DFT results

hafnium titanium nitride (Hf2TiN3) (space group I4/mmm) by r2SCAN+DMFT at 600 K => spectral weight on magnetic ions normalised to the total at the poorer edge of the DMFT energy gap, assigned 0 if there is no gap or a broad band sets it 0.00 %
amorphous Si–Al–Ti–O–N (25.7 at.% Si, 8 at.% Al, 2.5 at.% Ti, 54.9 at.% O and 8.9 at.% N) by a learned potential => density 2.492 g/cm3, atomic number density 72.836 atoms/nm³, cation coordination number (average) 4.081
ilmenite CdTiO3 (space group R-3), T/K = 300 by DFT-r2SCAN => 50% quantile of the κL-weighted phonon frequency distribution for a 100 nm grain size 73 cm-1, 90% quantile of the κL-weighted phonon frequency distribution for a 100 nm grain size 271 cm-1
TiSi contact to 3C-SiC(001) by DFT-r2SCAN => interfacial energy 2.41 J/m^2
cesium copper zirconium selenide (CsCuZrSe3) (space group Cmcm), positive charge carriers (holes) by HSE06+SOC => Seebeck coefficient at 900 K and a carrier concentration of 1e+18 cm⁻³ 457 μV K⁻¹, Seebeck coefficient at 900 K and a carrier concentration of 1e+19 cm⁻³ 384 μV K⁻¹, Seebeck coefficient at 900 K and a carrier concentration of 1e+20 cm⁻³ 196 μV K⁻¹, Seebeck coefficient at 900 K and a carrier concentration of 1e+21 cm⁻³ 65 μV K⁻¹
amorphous Y2O3, interstitial Cu, mean over sites by DFT-HSE06 (remark: this method failed its lab check; a learned potential made the glass) => trap level Et − Ev (3+/2+) 0.47 eV, trap depth Ec − Et (3+/2+) 4.69 eV, trap level Et − Ev (2+/+) 1.77 eV, trap depth Ec − Et (2+/+) 3.39 eV, trap level Et − Ev (+/0) 4.33 eV, donor ionization energy (+/0) 0.83 eV
Ca0.7Sr1.3CuO3 (space group Immm), disordered solid solution by DFT-r2SCAN => average Sr–O nearest-neighbor distance 2.57 Å, average Ca–O nearest-neighbor distance 2.50 Å
Na6MnCl8 (space group Fm-3m) by r2SCAN+U => distance to the convex hull 0.0 meV atom⁻¹, density 2.27 g/cm3
CsCrV2O7 (space group P2/c), at 300 K by r2SCAN+U => lattice thermal conductivity along the a axis 1.5 W/m·K, κ_lat (b axis) 4.2 W/m·K, lattice thermal conductivity along the c axis 5.5 W/m·K
Ag2ZnSiO4(010) with a CrB4(001) overlayer by r2SCAN+rVV10 with HSE06 band edges (remark: this method failed a lab check: a barrier's change between two metals on one substrate) => Ec − EF at the interface 0.380 eV, EF − Ev at the interface 1.80 eV
SrCeO2Br (space group Cmc2_1) by r2SCAN+U => strontium electric field gradient (Vzz) 8.71 ×10²¹ V/m², EFG asymmetry parameter η at the Sr site 0.12, magnitude of e²qQ/h at the Sr site 64.2 MHz, highest Sr NQR frequency 10.7 MHz, oxygen electric field gradient (Vzz) 0.91 ×10²¹ V/m², EFG asymmetry parameter η at the O site 0.27
Au-Zn compound Au3Zn4 (space group Immm) by DFT-r2SCAN (remark: metallic, and in good metals electrons carry most of the heat) => Pugh's ratio B/G 6.17, longitudinal acoustic velocity 3.39 km/s, shear sound velocity 1.24 km/s, Debye-averaged speed of sound 1.41 km/s, Debye temperature 168 K, minimum lattice thermal conductivity κ_min 0.52 W/m·K
ordered Cd0.25Zn0.75Se0.5Te0.5 (space group Pmm2) by WC => electron effective mass m* 0.07 mₑ
Ba2Ni3O8 (space group C2/m), at 300 K by r2SCAN+U => cubic anharmonic force as a percentage of the harmonic force at classical thermal displacements 14, percent 4-phonon contribution to τ⁻¹ of heat-carrying phonons 3, Wigner coherence term as a percentage of total κL 2
AgOCN (space group P2_1/m) by r2SCAN+rVV10 => hole effective mass along [010] 1.2 mₑ, mh* (43° from a) 1.2 mₑ, hole mass 43° off the ab-plane normal 6.0 mₑ
copper cadmium gallium telluride (CuCd2GaTe4) (space group I-4), neutral vacancy on the copper sublattice (VCu), copper-rich environment by DFT-r2SCAN => formation enthalpy 0.39 eV